Simulation summary

Pd$_3$AuSn (Cmcm, orthorhombic) by r²SCAN -> imaginary part of the dielectric constant due to interband transitions at 3 eV 11, imaginary part of the dielectric constant due to interband transitions at 5 eV 6.1
Ca$_2$Ag$_3$ (Cmce, orthorhombic) by r²SCAN -> imaginary part of the dielectric constant due to interband transitions at 3 eV 2.2, imaginary part of the dielectric constant due to interband transitions at 5 eV 3.8
Sc$_2$NiAs$_2$ (P6$_3$mc, hexagonal) by r²SCAN -> imaginary part of the dielectric constant due to interband transitions at 0.5 eV 5.5, imaginary part of the dielectric constant due to interband transitions at 0.75 eV 9.0, imaginary part of the dielectric constant due to interband transitions at 1 eV 24, imaginary part of the dielectric constant due to interband transitions at 1.25 eV 35, imaginary part of the dielectric constant due to interband transitions at 1.5 eV 23, imaginary part of the dielectric constant due to interband transitions at 2 eV 15
MnSbF2 (R-3m) by r2SCAN+U+rVV10 -> imaginary part of the dielectric constant due to interband transitions at 3 eV 1.5, imaginary part of the dielectric constant due to interband transitions at 5 eV 1.6